{"formula": "tetragonal NaCuAl2Te4", "sg": "I-4", "xc": "r²SCAN+rVV10", "unit cell volume (Z = 2) [Å³]": 482.1}
{"formula": "tetragonal V5CN4", "sg": "I4/m", "xc": "PBE", "unit cell volume [Å³]": 175.6, "number of atoms in the cell": 20}
{"formula": "Zr2GeTe", "sg": "R3m", "xc": "r²SCAN", "unit cell volume (hexagonal axes, 12 atoms) [Å³]": 272.0}
{"formula": "hexagonal Hf3N", "sg": "P6_322", "xc": "r²SCAN", "unit cell volume (Z = 2) [Å³]": 139.0}
{"formula": "W2TiS2Se4", "sg": "P3m1", "xc": "rev-vdW-DF2", "unit cell volume [Å³]": 184.9, "number of formula units Z": 1, "volume per atom [Å³]": 20.54}
{"formula": "BaCu2Se2", "sg": "I4/mmm", "xc": "PET-OMAD-S (machine-learned potential)", "unit cell volume (10 atoms) [Å³]": 206.7}
{"formula": "monoclinic Sn6CSi3", "sg": "Cm", "xc": "r²SCAN", "unit cell volume (20 atoms) [Å³]": 513.8, "volume per atom [Å³]": 25.69}
{"formula": "Sc5PdSn4", "sg": "P4/mmm", "xc": "PET-OMAD-S (machine-learned potential)", "unit cell volume [Å³]": 209.6, "number of formula units Z": 1}
{"formula": "orthorhombic HfSnTe4", "sg": "Cmc2_1", "xc": "r²SCAN+rVV10", "unit cell volume [Å³]": 761.0, "number of formula units Z": 4}
{"formula": "orthorhombic CrCo6Be5", "sg": "Cmmm", "xc": "r²SCAN", "unit cell volume (24 atoms) [Å³]": 213.4}
{"formula": "NaAlF4", "sg": "C2", "xc": "r²SCAN", "unit cell volume (36 atoms) [Å³]": 487.4}
{"formula": "C54 TiSi2", "sg": "Fddd", "xc": "r²SCAN", "unit cell volume (Z = 8) [Å³]": 335.3}
{"formula": "orthorhombic YLu2Ni3In3", "sg": "Amm2", "xc": "MACE-MPA-0 (machine-learned potential)", "unit cell volume (Z = 2) [Å³]": 357.2}
{"formula": "tetragonal Ti4Pd", "sg": "I4/mmm", "xc": "r²SCAN", "unit cell volume [Å³]": 165.3, "number of formula units Z": 2}
{"formula": "trigonal TiWN", "sg": "P31m", "xc": "LDA", "unit cell volume [Å³]": 104.7, "number of atoms in the cell": 9}
{"formula": "tetragonal Mg6AgGa", "sg": "I4/mmm", "xc": "OFR2", "unit cell volume (Z = 2) [Å³]": 319.0}
{"formula": "cubic Os2ZrSi", "sg": "Fm-3m", "xc": "r²SCAN", "unit cell volume [Å³]": 240.8, "number of atoms in the cell": 16}
{"formula": "orthorhombic TiV3Pd8", "sg": "Pmmm", "xc": "r²SCAN", "unit cell volume [Å³]": 175.1, "number of formula units Z": 1}
{"formula": "orthorhombic Zn2CoV2O8", "sg": "Cmce", "xc": "r²SCAN+U", "unit cell volume (52 atoms) [Å³]": 575.6, "volume per atom [Å³]": 11.07}
{"formula": "ZnCdS2", "sg": "Pm", "xc": "PBEsol", "unit cell volume [Å³]": 349.8, "number of atoms in the cell": 16}
{"formula": "Ni (nickel)", "xc": "MACE-MPA-0 (machine-learned potential)", "unit cell volume (4 atoms) [Å³]": 43.66}
{"formula": "monoclinic NaIn2GaI4", "sg": "P2/m", "xc": "OFR2", "unit cell volume [Å³]": 290.9, "number of formula units Z": 1}
{"formula": "TiSnO4", "sg": "I41md", "xc": "PET-MAD-S 1.6+D3(BJ) (machine-learned potential)", "unit cell volume [Å³]": 268.5, "number of atoms in the cell": 24}
{"formula": "rhombohedral Ti2N (dititanium nitride)", "sg": "R-3m", "xc": "PBEsol", "unit cell volume (hexagonal axes) [Å³]": 109.6, "number of atoms in the cell": 9, "volume per atom [Å³]": 12.18}